Computed values

Sc6Co2Al in Immm by r²SCAN (remark: the magnetic order is undecided) → magnetization M 0.0 μB per atom
ReIn$_{6}$O$_{12}$ in R$\bar{3}$ by HSE06 → magnetization M 0.0 μB per atom
WSc$_{2}$C$_{2}$N in P$\bar{3}$m1 by revTPSS → magnetization M 0.0 μB per atom
InPdY$_{4}$ in F$\bar{4}$3m by r²SCAN → magnetization M 0.1 μB per atom
W$_{8}$PdO$_{23}$ in P1 by HSE06 → magnetization M 0.0 μB per atom
LaAuO2 in P63/mmc by HSE06 → magnetization M 0.0 μB per atom
InRuBa$_{2}$O$_{6}$ in Fm$\bar{3}$m, biaxial ε$_{∥}$ = +1.5%, (111) plane by PBEsol+SOC (remark: not the ground state) → magnetization M 0.3 μB per atom
FeCr$_{3}$Zr$_{2}$ in C2/m by r²SCAN → magnetization M 0.0 μB per atom